At the DFT (r2SCAN) level, NiIn$_{2}$S$_{4}$ in Imma (for T = 300 K) shows a κ$_{L}$,a of 6.9 W/m·K, a κ$_{lat}$ (b axis) of 7.4 W/m·K and a c-axis lattice thermal conductivity of 7.5 W/m·K.